{"compound": "TaTiCo₄Mo₂", "space_group": "No. 115", "method": "DFT (r2SCAN)", "unit-cell volume (Z = 1) [Å³]": 103.8}
{"compound": "alpha-Sc", "method": "MACE-MPA-0 (machine-learned potential)", "conventional cell volume [Å³]": 48.63, "number of atoms in the cell": 2, "volume per atom [Å³]": 24.32}